Simulation summary

Co$_{2}$SrGe$_{2}$ (space group #139), (103)-oriented surface, Co termination above Ge by r²SCAN => mean of the two principal surface stresses (tension positive) -0.1 N/m